Computed values

When amorphous Ti30Cu20Ni20Nb15Zr15 is calculated with r2SCAN (remark: a learned potential made the glass), the Kubo-Greenwood resistivity at 300 K is 169 μΩ cm.